Na2Zn(SeO4)2·2H2O [No. 2] by r²SCAN => highest phonon frequency 3443 cm-1, highest longitudinal phonon frequency at gamma 3443 cm-1, mean phonon frequency 648 cm-1, Debye temperature of the mean phonon frequency 1244 K, widest phonon gap 1529 cm-1, zero point energy 120.6 meV/atom
α-YSF, holes by HSE06+SOC => Seebeck coefficient at 300 K (doping 1e+18 per cm³) 518 μV/K, Seebeck coefficient at 300 K (doping 1e+19 per cm³) 323 μV/K, Seebeck coefficient at 300 K (doping 1e+20 per cm³) 157 μV/K, Seebeck coefficient at 300 K (doping 1e+21 per cm³) 42 μV/K
Zn2SeTe [No. 156], at 2 GPa by r²SCAN => lowest optical phonon at the zone centre (negative if imaginary) 28.27 cm⁻¹
LiAc3Co2O9 [No. 164] by HSE06 => sizes of the largest moments within atomic spheres (Co) 1.04 μB
Y7Ta3O18 [P-1] by r²SCAN => elastic constant (C24) -7.5 GPa, elastic constant (C25) -6.2 GPa, elastic constant (C26) 15.4 GPa, elastic constant (C34) -8.6 GPa, elastic constant (C35) -4.1 GPa, elastic constant (C36) -18.2 GPa
CaIn2Te4 [No. 97] by r2SCAN+rVV10 => volume 33.7 Å³ per atom
BaV2O6 [No. 21] by r²SCAN => energy above hull 0.0 meV/atom, cohesive energy 6.00 eV/atom, density 3.92 g/cm³
Cd(BH4)2 [No. 102], conduction electrons by HSE06+SOC => Seebeck coefficient at 300 K (doping 1e+18 per cm³) -384 μV/K, Seebeck coefficient at 300 K (doping 1e+19 per cm³) -195 μV/K, Seebeck coefficient at 300 K (doping 1e+20 per cm³) -65 μV/K
FePt6Ag [No. 123] by r²SCAN => absorption of a small sphere in water (400 to 700 nm) 11 μm²/μm³, absorption of a small sphere in water (700 to 1350 nm) 2.5 μm²/μm³
Rb2PaOs3O12 [C2] by HSE06 => computed least direct gap 0.66 eV
CaCoPt4AuSn [Pmmn] by r²SCAN => shear modulus 24 GPa, Young's modulus 68 GPa
CuV12O30 [No. 12] by r²SCAN => bulk modulus 72 GPa
Cu2AuGaSe4 [No. 121] by r²SCAN => volume 22.2 Å³ per atom
Ag2GaAlTe4 [No. 82] by HSE06+SOC => undoped carriers of each sign (900 K) 2.3e+15 per cm³
Ba2SiS4 [No. 40] by DD-r2SCANH => computed band gap 4.79 eV
Ca2MgO3 [No. 164], Cu at the Mg position (Cu_Mg), 1 out of 4 by PBEsol => net spin moment of the cell 1 μB, largest spin moment on one atom 0.569 μB